Task: estimate the LDA result for a substitutional Pb impurity at the Sn site (PbSn) (next to 4 Ge) in Sn₂Ge₉Si [Cm, no. 8] (1/4 substitution) (remark: doubtful: it includes the strain energy of another functional's geometry).
Answer: ΔE_sub 0.70 eV

Task: estimate the r2SCAN result for BaCu₂ [P6/mmm, no. 191].
Answer: lowest zone-center optical phonon frequency (negative if imaginary) 97.57 cm-1

Task: estimate the r2SCAN+rVV10 result for Na(110) on C-ended Ti3AlC(111) (antiperovskite structure).
Answer: work of separation 1.54 J/m^2, effective work of adhesion min(W_sep, 2γ_metal) 0.53 J/m^2, Young contact angle θY 0 deg and interfacial distance 1.74 Å

Q: What does PBEsol+SOC give for L21 ZrCo₂Ga ((001)-plane biaxial strain: -2%)?
A: The magnetic moment per atom is 0.22 μ_B/atom.